| Crystal | Symmetry | Method | Result |
|---|---|---|---|
| Cd2GeSiAs4 | I-42m, no. 121 | PBEsol | unit-cell volume 391.2 Å³; number of formula units Z 2 |
| NiPtIr2 | P4/mmm, no. 123 | SevenNet-l3i5 (machine-learned potential) | volume of the unit cell 55.85 Å³; number of atoms in the cell 4 |
| MgZr3Co2 | P4/mmm | PET-OMat-S (machine-learned potential) | unit cell volume (Z = 1) 110.2 Å³ |
| Li2GeWO6 | C2, no. 5 | r2SCAN | volume of the unit cell (Z = 2) 211.2 Å³; volume per atom 10.56 Å³ |
| Bi2Ga2Te5 | P-3m1, no. 164 | rev-vdW-DF2 | unit-cell volume 274.1 Å³; number of atoms in the cell 9 |
| MoHf4N5 | R-3m, no. 166 | PBEsol | unit cell volume (hexagonal axes, 30 atoms) 330.8 Å³ |
| MgSnNi2 | Fm-3m | LDA | cell volume V 217.4 Å³; number of atoms in the cell 16 |
| FeTa3 | Pm-3n, no. 223 | HISS | volume of the unit cell 126.6 Å³; number of formula units Z 2 |